Computed values

tetragonal ordered Hf0.25Zr0.75O2 in #121 by DFT-r2SCAN → n (E ⊥ c) 2.274, nc 2.148
monoclinic Cs2LaInBr6 (cesium lanthanum indium bromide) in #14 by r2SCAN+rVV10 → energy above hull (E_hull) 47 meV atom⁻¹, atomization energy per atom 3.61 eV/atom, mass density 4.09 g cm⁻³
RbLiHg2Cl6 in R-3 by r2SCAN+rVV10 → energy above hull (E_hull) 47 meV atom⁻¹, atomization energy per atom 2.55 eV/atom, mass density 3.99 g cm⁻³, SOC-corrected formation energy -1.364 eV/atom
tetragonal Ag2MgGeS4 in #82, (100) face, 5.6 Å slab by DFT-HSE06 → E_vac − E_VBM 6.33 eV
triclinic Pb7STe6 in #2, neutral antisite lead on the tellurium sublattice (Pb_Te) (site 2 of 3), 28 atoms per supercell by rev-vdW-DF2 → calculated HOMO-LUMO gap 0.000 eV
triclinic Mg2Ti8N11 (magnesium titanium nitride) in #2 by DFT-r2SCAN → enthalpy of formation -1.71 eV/atom
monoclinic NiMn2Cl6 (nickel manganese chloride) in #12 by r2SCAN+U+rVV10 → me* 7.00 mₑ
cubic ZnRa2SO6 in #225 by PET-MAD-S 1.6 (machine-learned potential) → lowest Γ-point phonon frequency excluding acoustic modes (imaginary reported as negative) -96.15 cm^-1